Computed values

As$_4$BaCe$_2$Sr (space group Imma) (temperature: 300, mass of: Sr, mass: 226.0) was studied in Boltzmann equation in PET-OMat, on a structure that the potential relaxed and DFT didn't, with Sr's mass set to 226, where its wave-like tunneling fraction of κ$_L$ at room temperature from the Boltzmann transport equation with a machine learning potential and one element's atomic mass altered equals 4.53 %, its proportion of heat-carrying phonon scattering due to 4-phonon interactions at room temperature (Peierls-Boltzmann equation, machine-learning force field, one element assigned a different mass) equals 6.9 %, its Λ$_{50}$ at room temperature (phonon BTE, MLIP, mass of one element changed) equals 31.9 nm, its a-axis lattice thermal conductivity at room temperature (BTE, machine-learned potential, atomic mass of one element modified) equals 3.66 W/m-K, its lattice thermal conductivity along the b axis at room temperature from the Boltzmann transport equation using a machine-learning potential with the atomic mass of one element changed equals 3.47 W/m-K and its lattice thermal conductivity along the c axis at room temperature (BTE, machine-learning potential) with the atomic mass of one element changed equals 3.59 W/m-K.